Within PET-MAD-S 1.6 (machine-learned potential), RaNiBr6 in R-3m is found to have a unit cell volume (hexagonal axes) of 734.9 Å³ and a number of atoms in the cell of 24.
wulfenite (lead molybdenum oxide) in I41/a was studied in vdW-DF-cx, where its unit cell volume equals 355.9 Å³ and its number of atoms in the cell equals 24.
Within r2SCAN+rVV10, Cs2LiScCl6 in P-3m1 is found to have a unit cell volume (10 atoms) of 273.6 Å³ and a volume per atom of 27.36 Å³.
Within r2SCAN, Co5Pt in Cmmm is found to have a unit cell volume of 140.9 Å³ and a number of formula units Z of 2.
Within r2SCAN+U, Rb2NiPtF6 in P4/mmm is found to have a unit cell volume of 151.1 Å³ and a number of atoms in the cell of 10.
SrAg3F6 in Cmmm was studied in HSEsol, where its unit cell volume equals 333.6 Å³, its number of atoms in the cell equals 20 and its volume per atom equals 16.68 Å³.
Within r2SCAN+rVV10, Ba2SiTe2Se2 in P21/m is found to have a unit cell volume (Z = 2) of 465.4 Å³ and a volume per atom of 33.24 Å³.
Within r2SCAN+U, NiFe2O4 (diiron nickel tetraoxide) in I212121 is found to have a unit cell volume of 587.4 Å³, a number of formula units Z of 8 and a volume per atom of 10.49 Å³.
Sn2Si4C5Ge in Pmm2 was studied in PBEsol, where its unit cell volume (Z = 1) equals 160.5 Å³ and its volume per atom equals 13.38 Å³.
Within r2SCAN, Pd5Cu2Au in Immm is found to have a unit cell volume of 233.1 Å³ and a number of atoms in the cell of 16.
Within PBEsol, YNbCS in R3m is found to have a unit cell volume (hexagonal axes) of 184.7 Å³ and a number of atoms in the cell of 12.
In2RuMoSe6 in P-1 was studied in r2SCAN+rVV10, where its unit cell volume equals 505.6 Å³, its number of atoms in the cell equals 20 and its volume per atom equals 25.28 Å³.